Simulation summary

compound  symmetry  method  average electron effective mass [mₑ]
Cs2Y2PaSe6  C2/m  r2SCAN+rVV10  1.70